DFT results

r2SCAN+rVV10 gives TlHg2SbTe4 (P-3m1) an energy of formation of -0.2 eV per atom.
DFT-r2SCAN predicts that AlSnF5 (C2/c) has an energy of formation of -3.2 eV per atom.
r2SCAN+D4 gives tetragonal bismuth oxyiodide an energy of formation of -1.1 eV per atom.
r2SCAN+rVV10 gives Ag2TeCl6 (P-31m) an energy of formation of -0.7 eV per atom.
DFT-PBEsol predicts that calcite-type magnesium carbonate has an energy of formation of -2.1 eV per atom. Experimentally, it has a formation enthalpy of -1112 kJ/mol (298 K).
r2SCAN+U+rVV10 gives O1-NiO2 (P-3m1) an energy of formation of -0.7 eV per atom.
DFT-r2SCAN gives MgCdAl3InS8 (R3m) an energy of formation of -1.2 eV per atom.
DFT-r2SCAN gives AgBi2VO6 (P21) an energy of formation of -1.6 eV per atom.
DFT-r2SCAN gives ZnSeO4 (zinc selenate) (Cmcm) an energy of formation of -1.0 eV per atom. When ZnSeO4 (phase not stated) is measured, the formation enthalpy is -674 kJ/mol.
DFT-r2SCAN predicts that Pd2GeTe6 (P-3m1) has an energy of formation of -0.2 eV per atom.
r2SCAN+rVV10 gives CrP2 (chromium diphosphide) (C2/m) an energy of formation of -0.4 eV per atom.
r2SCAN+D4 gives YSCl (Pnma) an energy of formation of -2.6 eV per atom.